Computed values

Task: estimate the r²SCAN result for the magnesium aluminum manganese sulfide Mg2Al2MnS6 (C2/m) (remark: another spin order may be lower).
Answer: total magnetic moment 5.00 μB/formula unit

Task: estimate the r²SCAN result for intermetallic La4Mg3In (Im-3m).
Answer: total magnetic moment 0.00 μB/formula unit

Q: What does r²SCAN give for the potassium cadmium palladium fluoride K2CdPdF6 (Fm-3m)?
A: The total magnetic moment is 0.00 μB/formula unit.

Task: estimate the r²SCAN result for NiNb2N4 (Pbam).
Answer: total magnetic moment 0.00 μB/formula unit